DFT results

formula, symmetry, functional, energy above the convex hull [meV/atom], atomization energy per atom [eV atom⁻¹], total DOS at the Fermi energy [per eV per atom], bare electronic specific heat coefficient γ [mJ/(mol K²)], D_calc [g/cc], spin-orbit-corrected formation energy per atom [eV atom⁻¹]
SrYAu, P4/nmm, r2SCAN, 69, 3.69, 1.27, 8.97, 6.41, -0.615